Ca₂YAg₃ [Cmmm, No. 65]
functional: r2SCAN
ρ × λ (worst axis): 18.9 ×10⁻¹⁶ Ω m²